Calculated properties

[MS-B86bl] tetragonal VRu2Zn (P4/mmm, No. 123), -1% [110] uniaxial strain: volume = 13 Å³ per atom
[PBEsol] orthorhombic SrPdIn (Pnma, No. 62): mean surface energy of the equilibrium shape = 0.771 J/m², share of the equilibrium shape on its main form of face = 38 %, flatness of the equilibrium shape = 1.13, elongation of the equilibrium shape = 1.06, sphericity of the equilibrium shape = 0.94, formation energy of a 5 nm particle = -0.511 eV per atom
[r2SCAN] orthorhombic Hf3Ir2Zn (Cmmm, No. 65): field gradient Vzz (Zn) = -2.20 ×10²¹ V/m², field gradient's asymmetry (Zn) = 0.14, quadrupole coupling size (Zn) = 6.48 MHz, highest NQR line (Zn) = 1.94 MHz
[r2SCAN with HSE06's shift] amorphous Si32As24Se44 (remark: a learned potential made the glass): refractive index at 1550 nm = 2.487
[r2SCAN] Ca2HfZrO6 (P21/c), at 300 K: frequency below which heat is carried (50%) = 64 cm-1, frequency below which heat is carried (90%) = 256 cm-1
[r2SCAN] tetragonal LaRhAsN (P4/nmm, No. 129), (001)-oriented surface, terminated by As over 2 Rh and, on the other side, terminated by La over N: mean surface energy = 0.84 J/m², mean tensile surface stress averaged over directions = 1.6 N/m
[r2SCAN+rVV10] rhombohedral BeZn4S4Te (R3m, No. 160), -2.4% [11-20] uniaxial strain: computed smallest direct gap = 0.443 eV
[PBEsol] trigonal TiSi2O6 (P-31m, No. 162): formation energy = -2.9 eV per atom
[r2SCAN with HSE06's shift] aluminum zirconium titanium hafnium oxide glass (Al0.69Zr0.16Ti0.1Hf0.05O1.655) (remark: a learned potential made the glass): computed Tauc gap = 4.475 eV, refractive index at 633 nm = 1.885
[r2SCAN+rVV10] tetragonal SrCu2Sb2 (P4/nmm, No. 129): formation energy = -0.5 eV per atom
[r2SCAN+DMFT at 600 K with a fixed double counting] cubic Ti3Mo (Pm-3n, No. 223), double counting: fixed, bands: r2scan, kelvin: 600: magnetic ions' share of the states at the poorer edge of the gap by DMFT, taken as 0 if there is no gap or a wide band sets it = 0.00 %
[r2SCAN+U and HSE06] KMn2O(HPO4)(PO4) (P21/m): electronic permittivity = 3.13, ionic permittivity = 4.49, refractive index = 1.77, birefringence = 0.040, reflectance below the gap = 0.077, electronic polarisability = 18.1 Å³ per formula unit